Task: estimate the r2SCAN result for a CoFe2Mn(010) slab (Imm2) (8.1 Å thick film).
Answer: magnetic moment per atom 2.7 μB per atom

Task: estimate the r2SCAN result for PbAcTe (I4/mmm).
Answer: magnetic moment per atom 0.0 μB per atom

Q: What does r2SCAN+rVV10 give for AuPo3RbSn (P4cc)?
A: The magnetic moment per atom is 0.0 μB per atom.

Task: estimate the r2SCAN+D4 result for AsCl7GaLi (P63mc).
Answer: magnetic moment per atom 0.0 μB per atom

Q: What does PBEsol give for AgAl8Cd (P3m1)?
A: The magnetic moment per atom is 0.0 μB per atom.

Task: estimate the optB86b-vdW result for TlGeI3 (R3m).
Answer: magnetic moment per atom 0.0 μB per atom

Task: estimate the r2SCAN result for H2MoPTc2 (P-6m2).
Answer: magnetic moment per atom 0.0 μB per atom

Q: What does r2SCAN give for InPd2Te3 (R-3m)?
A: The magnetic moment per atom is 0.0 μB per atom.

Task: estimate the r2SCAN+rVV10 result for sodium antimonite (C2/c).
Answer: magnetic moment per atom 0.0 μB per atom

Task: estimate the vdW-DF3-opt2 result for Br6Li2Sn (R-3).
Answer: magnetic moment per atom 0.0 μB per atom

Task: estimate the r2SCAN result for CaCuNiO6Sm (R3) (remark: 4f moments left out).
Answer: magnetic moment per atom 0.0 μB per atom

Q: What does r2SCAN give for Al2Mn3Th (P6/mmm)?
A: The magnetic moment per atom is 0.0 μB per atom.

Task: estimate the r2SCAN result for rubidium indium molybdate (P-3).
Answer: magnetic moment per atom 0.0 μB per atom

Task: estimate the r2SCAN result for BiLiSe2 (Fd-3m).
Answer: magnetic moment per atom 0.0 μB per atom

Q: What does r2SCAN give for Nb5Ge3 (I4/mcm)?
A: The magnetic moment per atom is 0.0 μB per atom.

Q: What does r2SCAN+U give for BCrLiO3 (P-1)?
A: The magnetic moment per atom is 0.0 μB per atom.

Task: estimate the PBE result for BBeH5 (I212121).
Answer: magnetic moment per atom 0.0 μB per atom

Task: estimate the r2SCAN result for B3LuO6 (P21).
Answer: magnetic moment per atom 0.0 μB per atom

Q: What does r2SCAN+rVV10 give for Cl4Dy2MgO2 (R-3m) (remark: 4f moments left out)?
A: The magnetic moment per atom is 0.0 μB per atom.

Task: estimate the r2SCAN result for CoNiSi (Pnma) (remark: the magnetic order is undecided).
Answer: magnetic moment per atom 0.0 μB per atom

Task: estimate the r2SCAN+rVV10 result for manganese selenide (P63/mmc).
Answer: magnetic moment per atom 0.0 μB per atom

Q: What does r2SCAN give for nickel subsulfide (P21/m) (remark: the magnetic order is undecided)?
A: The magnetic moment per atom is 0.0 μB per atom.

Task: estimate the r2SCAN+U result for HfO6Ra2W (I4/mmm).
Answer: magnetic moment per atom 0.0 μB per atom

Task: estimate the r2SCAN+U result for F10Hf2V (Pmmm).
Answer: magnetic moment per atom 0.0 μB per atom